Calculated properties

Within r²SCAN, tetragonal Ca6Al7O16F in I-42d is found to have an electric field gradient (EFG) Vzz at fluorine nuclei of 2.61 ×10²¹ V/m² and a quadrupole asymmetry parameter for fluorine of 0.00.